First-principles data

r2SCAN meta-GGA predicts that As2LaMn (I4/mmm, no. 139) has an energy above hull (E_hull) of 86 meV atom⁻¹, a cohesive energy per atom of 4.28 eV per atom, a density of states at the Fermi level of 0.68 per eV per atom, an unenhanced Sommerfeld coefficient γ of 6.44 mJ/(mol K²) and a D_calc of 6.40 g/cc.